At the r2SCAN level, Ni₄Fe₅ (#139) shows a shear modulus of 66 GPa and an E of 177 GPa.

According to r2SCAN, SrNi3 (R-3m) has an E_form of 0.00 eV atom⁻¹.

At the PBE0 level, the H–vacancy complex (Hᵢ–Vac_Sn) in rutile tin dioxide (remark: v_Sn–H_i(+1) can rearrange into a lower defect; the host may rearrange around v_Sn–H_i(+1); the host may rearrange around v_Sn–H_i(0); v_Sn–H_i can rearrange into a lower defect) shows a charge-state transition level (1+/0) referenced to the VBM of 1.75 eV.

According to r²SCAN+rVV10, HgCs₂SBr₆ (#139) has a calculated minimum direct band gap of 1.48 eV and a calculated band gap including spin-orbit coupling of 1.42 eV.

At the r2SCAN level, CoZrSc₂ (#63) shows an elastic constant C11 of 134 GPa, an elastic constant C12 of 62.5 GPa, an elastic constant C13 of 51.2 GPa, an elastic constant C22 of 135 GPa, an elastic constant C23 of 48.3 GPa and an elastic constant C33 of 117 GPa.

According to HSE06, ScTaO4 (Pmn21) has a lattice parameter along the a axis of 3.914 Å, a b of 6.318 Å, a unit-cell edge length c of 9.416 Å, a D_calc of 4.135 g/cm³, a mean nearest-neighbour distance of 1.906 Å and a shortest interatomic distance of 1.828 Å.

According to revPBE, rhombohedral nickel subsulfide has an E_form of -0.30 eV atom⁻¹. In the lab, it shows a formation enthalpy of -47.5 kcal/mol (298 K, H2-H2S equilibrium).

At the HSE06 level, an In vacancy defect in CuAu-ordered AlInAs₂ shows a charge-state transition level (2-/3-) referenced to the VBM of 1.17 eV and a charge-state transition level (2-/3-) under the CBM of 0.35 eV.

At the r²SCAN+rVV10 level, SrSnSe3 (Pnma) (at 600 K) shows a cubic anharmonic force as a percentage of the harmonic force at classical thermal displacements of 28, a four-phonon percentage of the total scattering rate of heat-carrying phonons of 12 and a coherence contribution to lattice thermal conductivity in percent of 27.

At the r2SCAN level, Pd₄Hf₃ (#148) shows a hyperbolic bandwidth of 0.00 eV and an avg. Im ε_inter for λ from 800 to 2500 nm of 43.

According to r²SCAN shifted to the HSE06 gap, CuYGeSe₃ (#63) has a n_a(589 nm) of 4.32, an index of refraction along b at a wavelength of 589 nm of 3.52 and a refractive index along the c axis at 589 nm of 3.60.

According to r2SCAN, ZrIr2In7 (I4/mmm) has a lightness in the CIE L*a*b* color space of 77, a CIELAB a* (+ red, − green) of -2, a b* (CIELAB color) of 2 and a CIELAB chroma C* of 3.

At the SevenNet-l3i5 (machine-learned potential) level, SnInAuCu₃ (#156) shows a frequency of the lowest Γ-point optical mode (negative values denote imaginary frequencies) of 10.83 1/cm.

According to r2SCAN, W₃V₃Si₂ (#155) has a density of states at the Fermi energy of 0.37 per eV per atom.

At the r²SCAN with HSE06 band edges level, substitutional N on the O site in NbCoO₄ (#12) (site 4i at 0.26 0 0.64) shows a zero-phonon line (ZPL) for hole capture at q = -1 of 2.24 eV, a relaxation energy for hole capture in charge state -1 of 0.40 eV, a ⟨ħω⟩ (h⁺ capture, initial q = -1) of 70 meV, a lower-bound estimate of the Huang–Rhys parameter S for hole trapping in charge state -1 of 5.7, a classical hole capture barrier from the configuration coordinate diagram (initial charge -1) of 2.13 eV and an E_em (radiative h⁺ capture, initial charge -1) of 1.84 eV.

At the HLE16 level, substitutional vanadium on the Bi site in rhombohedral bismuth ferrite (1 in 8) shows a total spin magnetic moment of the cell of 1.996 μ_B and a largest local spin magnetic moment μ_spin of 3.894 μ_B.

According to r2SCAN, Al₇Zn₃Ag₂ (#10) has a shear modulus of 26.7 GPa, an E of 72.0 GPa, a transverse contraction ratio of 0.35, a D_calc of 4.99 g/cm³, a B of 78.2 GPa and a universal elastic anisotropy index of 0.82.

According to r2SCAN, Al₄ZnAg₃Ba₂ (#115) has a 400–700 nm absorption cross section per volume of a sphere in water in the small-particle limit of 26 μm²/μm³ and a 700–1350 nm absorption cross section per volume of a sphere in water in the small-particle limit of 5.0 μm²/μm³.

At the r²SCAN+U level, VIn₃O₇ (#14) shows an E_form of -1.99 eV atom⁻¹.

At the r2SCAN level, RhPdAgO₄ (#74) (at 600 K) shows a κ_L ∥ a (within one 100 nm grain) of 3.0 W m⁻¹ K⁻¹, a lattice thermal conductivity along the b axis within a single 100 nm grain of 2.7 W m⁻¹ K⁻¹ and a lattice thermal conductivity along the c axis within a single 100 nm grain of 2.9 W m⁻¹ K⁻¹.

At the perturbation theory (r²SCAN) level, Ba3NbAs3O (Pnma) shows an ε_∞ (AMSET input) of 7.0.

According to HISS, NiPd₂Co (#123) (remark: doubtful: it relaxed to a cell whose proportions differ from the given one's by over 8%) has a frequency of the lowest Γ-point optical mode (negative values denote imaginary frequencies) of 110.6 1/cm.

According to r²SCAN+rVV10, MgCs₂Br₃Cl (#71) has a calculated energy gap of 4.81 eV.

At the r²SCAN + SOC level, TiCr₂Se₄ (#12) shows a μ₀H_a of 0.47 T, a magnetic hardness parameter √(K/(μ₀M_s²)) of 0.60, a theoretical maximum energy product of 85 kJ/m³ and a spin magnetization μ₀M of 0.66 T.